DFT results

## Co₃FeTi₂ (space group P-3m1, trigonal)
DFT-r2SCAN results
site-projected magnetic moment of Ti: -0.26 μ_B
site-projected magnetic moment of Fe: 3.21 μ_B

## Eu₂CaPo₃ (space group P-3m1, trigonal)
r2SCAN+rVV10 results
site-projected magnetic moment of Eu: 6.93 μ_B

## Pt₄Ni₄V (space group I4/mmm, tetragonal)
DFT-r2SCAN results
site-projected magnetic moment of V: -0.38 μ_B
site-projected magnetic moment of Ni: 0.63 μ_B
site-projected magnetic moment of Pt: 0.16 μ_B

## Fe₄Ge (space group P-1, triclinic)
DFT-r2SCAN results
site-projected magnetic moment of Ge: -0.08 μ_B

## Pu₃YN₄ (space group Cmmm, orthorhombic)
DFT-r2SCAN results
site-projected magnetic moment of Y: 0.06 μ_B

## UFr₃F₇ (space group Cm, monoclinic)
r2SCAN+U results
site-projected magnetic moment of U: 1.67 μ_B

## FeNbTi₂ (space group P4/mmm, tetragonal)
DFT-r2SCAN results
site-projected magnetic moment of Ti: -0.34 μ_B
site-projected magnetic moment of Fe: 1.33 μ_B

## Pt₅PdFe₆ (space group Immm, orthorhombic)
DFT-r2SCAN results
site-projected magnetic moment of Pd: 0.36 μ_B

## RuFe₂Ta (space group P4mm, tetragonal)
DFT-r2SCAN results
site-projected magnetic moment of Ta: -0.29 μ_B
site-projected magnetic moment of Ru: 0.40 μ_B

## VPN₃ (space group Amm2, orthorhombic)
DFT-r2SCAN results
site-projected magnetic moment of V: 0.76 μ_B

## In₂IrSc₈ (space group Immm, orthorhombic)
DFT-r2SCAN results
site-projected magnetic moment of Ir: -0.06 μ_B
site-projected magnetic moment of In: -0.07 μ_B

## La2MnSi (space group Amm2)
DFT-r2SCAN results
site-projected magnetic moment of Mn: 3.87 μ_B

## Hf3Fe2Rh (space group P4/mmm)
DFT-r2SCAN results
site-projected magnetic moment of Fe: 1.30 μ_B

## MoWPuNaO₈ (space group I-4, tetragonal)
r2SCAN+U results
site-projected magnetic moment of Pu: 4.47 μ_B

## Rb3LiPu2Se6 (space group C2/m)
r2SCAN+rVV10 results
site-projected magnetic moment of Pu: 4.25 μ_B

## Ba2La2CoW2O12 (space group R-3m)
r2SCAN+U results
site-projected magnetic moment of Co: 2.60 μ_B

## NiCr3(PO4)6 (space group P1)
r2SCAN+U results
site-projected magnetic moment of Ni: 1.00 μ_B

## Ag₂LaF₆ (space group C2/m, monoclinic)
DFT-r2SCAN results
site-projected magnetic moment of Ag: 0.31 μ_B

## Sc2FeZn (space group P4/mmm)
DFT-r2SCAN results
site-projected magnetic moment of Sc: -0.32 μ_B
site-projected magnetic moment of Fe: 2.50 μ_B
site-projected magnetic moment of Zn: -0.04 μ_B

## FeCo7 (space group Cmmm)
DFT-r2SCAN results
site-projected magnetic moment of Fe: 2.95 μ_B

## MoKCs₂F₆ (space group Fm-3m, cubic)
r2SCAN+U results
site-projected magnetic moment of Mo: 1.74 μ_B
site-projected magnetic moment of F: 0.03 μ_B

## ZnNi₂Mn (space group Fm-3m, cubic)
DFT-r2SCAN results
site-projected magnetic moment of Mn: 3.63 μ_B
site-projected magnetic moment of Ni: 0.74 μ_B
site-projected magnetic moment of Zn: -0.05 μ_B

## Ba2Ni2Ga (space group R-3m)
r2SCAN+rVV10 results
site-projected magnetic moment of Ba: 0.06 μ_B
site-projected magnetic moment of Ni: 0.07 μ_B

## RbMnP₂O₈ (space group P-1, triclinic)
r2SCAN+U results
site-projected magnetic moment of Mn: 2.60 μ_B